Simulation summary

r2SCAN+rVV10 run on Na2HgS2 (space group P21/c) finished: total spin moment = 0.00 μB/formula unit
r²SCAN run on Fe5Rh4Al (space group Amm2) finished: total spin moment = 18.45 μB/formula unit
r²SCAN run on Sc2Zr3Ge4 (space group P41212) finished: total spin moment = 0.00 μB/formula unit
r²SCAN run on EuZrN2 (space group R-3m) finished: total spin moment = 0.00 μB/formula unit
GGA-PBEsol run on MnFeNi (space group Cm) finished: total spin moment = 0.00 μB/formula unit
r²SCAN run on Co4Ni (space group Immm) finished: total spin moment = 7.90 μB/formula unit
r2SCAN+U run on CoPtGa2O6 (space group P-1) finished: total spin moment = 0.00 μB/formula unit
r²SCAN run on Sn3Ge5Si2O20 (space group P2) finished: total spin moment = 0.00 μB/formula unit
r²SCAN run on ThTaC2 (space group R-3m) finished: total spin moment = 0.00 μB/formula unit
LDA (VWN) run on Ru3CoNi2 (space group Pmmm) (remark: another spin order may be lower) finished: total spin moment = 1.09 μB/formula unit
r2SCANh run on Ba2Ti2NF9 (space group P2/c) finished: total spin moment = 0.00 μB/formula unit
GGA-PBE run on YCr3(BO3)3 (space group R32) finished: total spin moment = 0.00 μB/formula unit
GGA-PBEsol run on Co2PtPdNi4 (space group Pmmm) (remark: another spin order may be lower) finished: total spin moment = 7.09 μB/formula unit
r²SCAN run on SrInVF6 (space group P312) (remark: another spin order may be lower) finished: total spin moment = 2.00 μB/formula unit
r²SCAN run on Sr2NdZn6 (space group Imma) (remark: 4f moments left out) finished: total spin moment = 0.00 μB/formula unit
r2SCAN0 run on double perovskite Ba2YbTaO6 finished: total spin moment = 1.0 μB/formula unit
r2SCAN+U run on Mg30NiTiO32 (space group P4/mmm) finished: total spin moment = 0.00 μB/formula unit
r²SCAN run on Na3Gd(PO4)2 (space group P-1) finished: total spin moment = 7.0 μB/formula unit
r2SCAN+rVV10 run on Tl2SiSe3 (space group P-1) finished: total spin moment = 0.00 μB/formula unit
HSEsol run on Mg2Cd2TeSe3 (space group C2) finished: total spin moment = 0.00 μB/formula unit
r2SCAN+rVV10 run on half-Heusler ThNiSn finished: total spin moment = 0.00 μB/formula unit
r²SCAN run on La2ScMoO6 (space group R-3) finished: total spin moment = 0.00 μB/formula unit
BLYP run on HoMnO3 (space group P63cm) (remark: in its own antiferromagnetic order; 4f moments left out) finished: total spin moment = 0.00 μB/formula unit
GGA-PBEsol run on stannite-type Cu2CoSiS4 finished: total spin moment = 0.00 μB/formula unit